{"formula": "TaON(100)/ZrS3(001)", "xc": "r²SCAN+rVV10", "work of separation [J/m²]": 0.308, "shortest distance across [Å]": 2.97, "interface dipole [eV]": 0.166}
{"formula": "rhombohedral CdLa3NaO6", "sg": "R-3c, no. 167", "xc": "r2SCAN", "density [g/cm³]": 6.55, "energy above competing phases [meV/atom]": 41, "cohesive energy [eV/atom]": 5.73}
{"formula": "tetragonal GaPdLaN", "sg": "P4/nmm, no. 129", "xc": "PET-OMat-S (machine-learned potential)", "shear modulus (Hill average) [GPa]": 45.27, "Young's modulus (Hill average) [GPa]": 118.8, "elastic constant C11 [GPa]": 136.4, "elastic constant C12 [GPa]": 83.12, "elastic constant C13 [GPa]": 83.51, "elastic constant C33 [GPa]": 188.3}
{"formula": "MgCd4Te5", "sg": "R3m", "case": "+1.5% uniaxial strain along [1-100]", "xc": "PBEsol", "volume [Å³/atom]": 34}
{"formula": "trigonal Au3FrS2", "sg": "P-3m1, no. 164", "xc": "PET-MAD-S 1.6 (machine-learned potential)", "lowest optical phonon at the zone centre (negative if imaginary) [cm⁻¹]": 34.45}
{"formula": "monoclinic TlSbF4", "sg": "P2_1/c, no. 14", "xc": "r2SCAN", "mean electron mass [m_e]": 1.10}
{"formula": "tetragonal Rh2Y2Ca", "sg": "P4/mbm, no. 127", "xc": "r2SCAN", "bulk modulus [GPa]": 79}
{"formula": "CdZnTe2", "sg": "P3m1", "xc": "HSE06", "calculated band gap [eV]": 1.7}
{"formula": "YRh4GaSn2", "sg": "R-3m", "xc": "r2SCAN", "resistivity times mean free path along worst axis [×10⁻¹⁶ Ω m²]": 36.8}
{"formula": "orthorhombic Cd2Tl3I7(010) surface", "sg": "Pbam, no. 55", "case": "22.1 Å film", "xc": "PBEsol", "mean distance to the nearest neighbour [Å]": 3.002, "distance between the film's outermost nuclei [Å]": 20.51, "shortest distance between two atoms [Å]": 2.742}
{"formula": "V2GaN", "sg": "P63/mmc", "xc": "r2SCAN", "density [g/cm³]": 6.53, "energy above competing phases [meV/atom]": 107, "cohesive energy [eV/atom]": 5.01, "states at Fermi level [per eV per atom]": 0.25}
{"formula": "Th3P4-type La3S4", "xc": "r2SCAN", "plasma frequency [eV]": 2.06, "rms Fermi velocity [×10⁵ m/s]": 1.94, "resistivity times mean free path [×10⁻¹⁶ Ω m²]": 24.0}
{"formula": "L10 HgPd", "case": "+1.5% shear strain between [100] and [001]", "xc": "r2SCAN", "mean distance to the nearest neighbour [Å]": 2.856, "shortest distance from Hg to its first shell of neighbours [Å]": 2.856, "longest distance from Hg to its first shell of neighbours [Å]": 3.056}
{"formula": "trigonal Ga2Cu2YLa", "sg": "P-3m1, no. 164", "xc": "r2SCAN", "shear modulus [GPa]": 38.1, "Young's modulus [GPa]": 98.7, "Poisson ratio": 0.29, "density [g/cm³]": 6.61, "hydrostatic bulk modulus [GPa]": 78.4, "universal anisotropy index": 0.39}
{"formula": "Sr5N2Se2", "sg": "C2/m", "xc": "r²SCAN+rVV10", "vibrational free energy (50 K) [meV/atom]": 30, "vibrational free energy (100 K) [meV/atom]": 25, "vibrational free energy (200 K) [meV/atom]": 4, "vibrational free energy (298 K) [meV/atom]": -28, "vibrational free energy (600 K) [meV/atom]": -169, "vibrational free energy (1000 K) [meV/atom]": -415}
{"formula": "raspite-type WPbO4", "xc": "r2SCAN", "electrons per atom (filled shells, O 2p)": 4.8, "band centre from the valence band top (filled shells, O 2p) [eV]": -2.95}